Simulation summary

- ordered Ti<sub>2</sub>Ga<sub>2.5</sub>Al<sub>0.5</sub> (space group P4/m, no. 83): DFT (r2SCAN) bulk elastic modulus 120 GPa
- wurtzite ZnO (space group P6<sub>3</sub>mc, no. 186), -3% equibiaxial strain in (10-10), other strain components zero: PBEsol+U lowest ω<sub>opt</sub>(Γ) (< 0 if imaginary) 91.22 cm⁻¹
- LaCe<sub>2</sub>Sn<sub>3</sub>Bi<sub>6</sub> (space group C2/m, no. 12), under uniaxial strain of +1% in the [010] direction: HISS electronic density of states near the Fermi level (within about 0.4 eV) 0.699 states/eV per atom
- CaFe<sub>2</sub>AsP (space group I4mm, no. 107): DFT (r2SCAN) volume dependence of the magnetic moment, ∂ln m/∂ln V 0.93, bulk modulus (K) 57.6 GPa
- Ag<sub>25</sub>Bi<sub>3</sub>O<sub>18</sub> (space group P-3, no. 147), carbon incorporated on the oxygen sublattice, 6g site at fractional coordinates 0.08, 0.17, 0.7, in equilibrium with the competing phases the host would decompose into: r2SCAN with HSE06 band edges (remark: further charges may be stable) formation energy with the Fermi level at midgap 5.96 eV
- RuBr<sub>3</sub> (space group P6<sub>3</sub>/mcm, no. 193): r2SCAN+rVV10 CIELAB lightness 59, CIE 1976 a* coordinate -1, b* value -2, C* 2
- SrCaZnSb2 (space group Cmc21): r2SCAN+rVV10 mean net atomic charge of Sr from Bader analysis 1.43 e, mean net atomic charge of Ca from Bader analysis 1.37 e, mean net atomic charge of Zn from Bader analysis 0.17 e, mean net atomic charge of Sb from Bader analysis -1.49 e
- FeIr<sub>3</sub> (space group Pm-3m, no. 221): DFT (r2SCAN) highest spin moment in any atom-centred sphere 3.21 μ_B
- SrCa<sub>2</sub>Pd (space group Pnma, no. 62): DFT (r2SCAN) ⟨V<sub>Bader</sub>⟩(Sr) 27.0 Å3, ⟨V<sub>Bader</sub>⟩(Ca) 25.4 Å3, ⟨V<sub>Bader</sub>⟩(Pd) 57.6 Å3
- CsNi<sub>2</sub>Te<sub>2</sub> (space group I4/mmm, no. 139): DFT (r2SCAN) plasma frequency ω<sub>p</sub> along a 3.65 eV, intraband plasma frequency for b-axis polarisation 3.65 eV, c-axis plasma energy ħω_p 0.39 eV
- BiCuO2 (space group P21/m), O vacancy, site 2e at 0.8 0.25 0.92: r2SCAN+rVV10 with HSE06 band edges (remark: further charges may be stable) (+2/0) charge transition level above the VBM 0.83 eV, (+2/0) charge transition level below the CBM 1.00 eV
- BaMn<sub>2</sub>Sb<sub>2</sub> (space group I4/mmm, no. 139): Boltzmann equation in r2SCAN ratio of coherence conductivity κ<sub>c</sub> to total lattice thermal conductivity κ<sub>L</sub> at 300 K (BTE with the r2SCAN functional) 2.34 %, mean relative phonon linewidth at 300 K (BTE, r2SCAN) 1.50 %
- Sc<sub>5</sub>MgNi<sub>4</sub> (space group P4/mmm, no. 123): DFT (r2SCAN) density of states at the Fermi energy 0.67 per eV per atom
- BaMg<sub>2</sub>Ga (space group Cmcm, no. 63): DFT (r2SCAN) mean net atomic charge of Ba from Bader analysis 1.08 e, mean net atomic charge of Mg from Bader analysis 0.90 e, mean net atomic charge of Ga from Bader analysis -2.89 e
- ordered Mg<sub>0.5</sub>Zn<sub>0.5</sub>Se (space group P3m1, no. 156), electron carriers: HSE06+SOC S (600 K, doping 1e+18 cm⁻³) -332 μV/K, S (600 K, doping 1e+19 cm⁻³) -152 μV/K, S (600 K, doping 1e+20 cm⁻³) -64 μV/K
- Ca2Ta2O7 (space group C2/m): hybrid DFT (HSE06) calculated E<sub>g</sub>^dir 6.44 eV, calculated band gap including spin-orbit coupling 6.24 eV, calculated lowest direct bandgap including spin-orbit interaction 6.38 eV
- YCo<sub>2</sub>Ge<sub>2</sub> (space group I4/mmm, no. 139): DFT (r2SCAN) zz component of the Y electric-field-gradient tensor in its principal axis system -2.96 ×10²¹ V/m², η<sub>Q</sub>(Y) 0.35, zz component of the Co electric-field-gradient tensor in its principal axis system 2.22 ×10²¹ V/m², η<sub>Q</sub>(Co) 0.93, Co quadrupolar coupling magnitude 22.5 MHz, highest-frequency Co NQR line 4.38 MHz
- MgHg<sub>2</sub>Se<sub>3</sub> (space group Imm2, no. 44), electron carriers: HSE06+SOC maximum PF/τ at 300 K 1.2 ×10¹⁰ W/(m K² s), maximum PF/τ at 600 K 3.2 ×10¹⁰ W/(m K² s), maximum PF/τ at 900 K 5.8 ×10¹⁰ W/(m K² s)
- LiMgAlF<sub>6</sub> (space group P321, no. 150), gap: HSE06, wavelength: 589, thickness: 500: r2SCAN with independent particles and HSE06's gap, where absorption reaches 1 per μm optical absorption edge taken at α = 1 μm⁻¹ 10.47 eV
- Ag<sub>2</sub>CuTeSe<sub>4</sub> (space group I-4, no. 82): r2SCAN+rVV10 σ<sub>abs</sub>/V for a small spherical nanoparticle in water at λ = 400–700 nm 22 μm²/μm³, σ<sub>abs</sub>/V for a small spherical nanoparticle in water at λ = 700–1350 nm 4.4 μm²/μm³
- cubic perovskite RbCaH<sub>3</sub>: DFT (r2SCAN) bulk elastic modulus 26 GPa
- rock-salt PbTe (space group Fm-3m, no. 225), lead-on-tellurium antisite defect: r2SCAN+rVV10 with HSE06 band edges (−1/−2) charge transition level above the VBM 0.49 eV, (−1/−2) charge transition level below the CBM 0.66 eV
- MgRuRhGe (space group F-43m, no. 216): DFT (r2SCAN) Ru 4d contribution to N(E<sub>F</sub>) in states per eV per Ru atom 0.54, Rh 4d contribution to N(E<sub>F</sub>) in states per eV per Rh atom 0.23, Ge 4s contribution to N(E<sub>F</sub>) in states per eV per Ge atom 0.025, Ge 4p contribution to N(E<sub>F</sub>) in states per eV per Ge atom 0.15
- CaY<sub>4</sub>Rh<sub>5</sub> (space group P4/mmm, no. 123): DFT (r2SCAN) zz component of the Ca electric-field-gradient tensor in its principal axis system -0.32 ×10²¹ V/m², η<sub>Q</sub>(Ca) 0.00, Ca quadrupolar coupling magnitude 0.315 MHz, highest-frequency Ca NQR line 0.067 MHz